DFT results

## tetragonal Ti4Zr (I4/m, tetragonal)
r2SCAN results
conventional cell volume: 184.9 Å³
number of formula units Z: 2

## cubic Sc3Te4 (I-43m, cubic)
r2SCAN results
unit-cell volume (Z = 8): 1617 Å³

## triclinic ordered Hg0.3125Cd0.6875P2 (P1, triclinic)
r²SCAN+rVV10 results
volume of the unit cell (48 atoms): 1107 Å³

## monoclinic GeSi2O6 (C2, monoclinic)
vdW-DF-cx results
unit-cell volume: 220.1 Å³
number of formula units Z: 2

## orthorhombic Li10Ca4CdSi5S20 (I222, orthorhombic)
r²SCAN+rVV10 results
conventional cell volume (Z = 2): 1520 Å³

## trigonal InGaN2 (P3m1, trigonal)
r2SCAN results
volume of the conventional unit cell: 54.02 Å³
number of formula units Z: 1

## tetragonal KSnO3 (P4mm, tetragonal)
PBEsol results
unit cell volume (5 atoms): 82.81 Å³
volume per atom: 16.56 Å³

## Sr2MnGaO5 (Ima2)
r2SCAN results
volume of the conventional unit cell: 479.2 Å³
number of atoms in the cell: 36
volume per atom: 13.31 Å³

## tetragonal Ba3TaTi2O9 (P4/mmm, tetragonal)
MACE-MPA-0 (machine-learned potential) results
cell volume V: 204.8 Å³
number of formula units Z: 1

## rhombohedral Sr2OS (R-3m, rhombohedral)
HSEsol results
cell volume V (hexagonal axes, Z = 3): 255.7 Å³
volume per atom: 21.31 Å³

## tetragonal V4Rh4ZnIn3 (I4mm, tetragonal)
PBEsol results
cell volume V (Z = 2): 376.2 Å³

## orthorhombic Pb3GeSn2 (Imm2, orthorhombic)
MS2 results
unit cell volume: 427.5 Å³
number of atoms in the cell: 12